Within r2SCAN+U, KLiPuCl₆ in P-31c is found to have an energy above the hull (EAH) of 0.0 meV atom⁻¹ and a ρ_calc of 3.10 g/cm3. Within DFT-r2SCAN, AgF₃ in Im-3 is found to have a splitting between the top valence band and the next same-spin band of 0.00 eV. Within r2SCAN+rVV10, Ge₂₃Se₄₇Te₃₀ glass (remark: a learned potential made the glass; this method failed its lab check; its conductivities tend to be low) is found to have a κAF at 300 K of 0.127 W/m·K and a thermal diffusivity α at 300 K of 0.105 mm²/s. orthorhombic FeSi₂ (T = 600 K) was studied in DFT-r2SCAN, where its lattice thermal conductivity along the a axis equals 13 W/m·K, its κL,b equals 13 W/m·K and its lattice part of the thermal conductivity along c equals 13 W/m·K. Ba₂Mg(BO₃)₂ in R-3m was studied in DFT-r2SCAN, where its energy above the hull (EAH) equals 0.0 meV atom⁻¹, its atomization energy per atom equals 6.22 eV per atom and its ρ_calc equals 5.05 g/cm3. MnInGaS4 in R3m was studied in DFT-HSE06, where its calculated band gap equals 0.00 eV. Within HSE06 with spin–orbit coupling, holes in Sc4Zr3O12 in P1 (remark: The holes are so heavy that they may hop rather than move in bands, which the calculation assumes) is found to have a maximum PF/τ at 300 K of 8.7 ×10¹⁰ W/(m K² s), a maximum PF/τ at 600 K of 11 ×10¹⁰ W/(m K² s) and a maximum PF/τ at 900 K of 11 ×10¹⁰ W/(m K² s). Within r2SCAN+rVV10 with HSE06 band edges, nickel replacing zinc in ZnTe in F-43m is found to have a PL band width W(300 K) for electron capture by the 0 state of 0.23 eV. Within r2SCAN+rVV10, the (1 1 2) surface plane of KPdPS₄ in P4₂/mnm (S-terminated, with half a layer of P and 2 S beneath) is found to have a position of filled surface states above the valence band edge of 0.94 eV, an energy separation of unfilled surface states below the conduction-band bottom of 0.44 eV and an isotropic surface stress f (tensile positive) of 0.1 N/m. Within optPBE-vdW, LiTiRuBi in F-43m is found to have a cell volume per atom of 16.6 Å^3/atom. Within r2SCAN+rVV10, La₂PdSe₃ in Pnma is found to have a ρ_calc of 6.94 g/cm3, an E_hull (compound itself excluded from the hull) of 46 meV atom⁻¹ and an atomization energy per atom of 5.42 eV per atom. Ti₂Mo in Pnma was studied in DFT-r2SCAN, where its absorption cross section per unit volume of a small sphere in water from 400 to 700 nm equals 9.7 μm²/μm³ and its absorption cross section per unit volume of a small sphere in water from 700 to 1350 nm equals 3.5 μm²/μm³. The (0 0 1) surface plane of ZnScInS₄ in Imma (terminated by half a layer of Zn, with Sc₂S₄ beneath, from the bulk band edges) was studied in DFT-HSE06, where its CBM depth below vacuum equals 4.13 eV. Mg₃PtCu₂ in P-3m1 was studied in DFT-r2SCAN, where its formation enthalpy equals -0.37 eV per atom. 75.8SnO₂–24.2In₂O₃ glass (mol%) was studied in r2SCAN+rVV10 (remark: a learned potential made the glass), where its site-averaged In Born charge equals 3.39 e, its site-averaged O Born charge equals -2.11 e and its site-averaged Sn Born charge equals 4.09 e. Within DFT-r2SCAN, LaNiCuGaSn in P4/nmm is found to have a N(EF) including spin-orbit coupling of 0.49 per eV per atom. Within HSE06 with spin–orbit coupling, p-type transport in CuAu-ordered CuAlS₂ is found to have a thermopower at 900 K for a doping level of 1e+18 cm⁻³ of 759 μV K⁻¹, a thermopower at 900 K for a doping level of 1e+19 cm⁻³ of 561 μV K⁻¹, a thermopower at 900 K for a doping level of 1e+20 cm⁻³ of 365 μV K⁻¹ and a thermopower at 900 K for a doping level of 1e+21 cm⁻³ of 193 μV K⁻¹. Within r2SCAN with HSE06 band edges, lanthanum replacing calcium in Ca₂Al₂Sn₂O₉ in Pbcn (growth conditions most conducive to defect formation) (remark: further charges may be stable) is found to have an E_form (EF at midgap) of -0.59 eV. Within DFT-r2SCAN, substitutional P on the Si site at the C49-TiSi₂(021)/Si(110) interface (1.19×10¹⁴ cm⁻²) (remark: an idealized interface; this method failed its lab check) is found to have an n-type SBH modulation by the interfacial dopant, relative to the undoped contact of 0.01 eV. CuMoF₅ in P-1 was studied in r2SCAN+U, where its compression modulus equals 44 GPa. AgPdIn₂Bi₂ in F222 was studied in PET-OMat-S (machine-learned potential), where its lowest ω_opt(Γ) (< 0 if imaginary) equals 45.03 cm^-1. Within DFT-r2SCAN, Mn₅Co₆Ga in Cmmm is found to have a manganese 3d occupation number per atom of 5.8, an occupied Mn 3d band centre relative to EF of -2.15 eV, a cobalt 3d occupation number per atom of 7.9, an occupied Co 3d band centre relative to EF of -1.80 eV, a gallium 4s occupation number per atom of 1.3 and an occupied Ga 4s band centre relative to EF of -7.43 eV. Sc₄MgSb₅ in Immm was studied in r2SCAN+rVV10, where its interband imaginary permittivity ε″ at 3 eV equals 13 and its interband imaginary permittivity ε″ at 5 eV equals 8.1. Phosphorus replacing sulfur in Cd₄OS₃ in Pmn2₁ was studied in r2SCAN, against HSE06's band edges, where its donor CTL below the CB minimum equals 0.89 eV and its EA − EV equals 1.08 eV.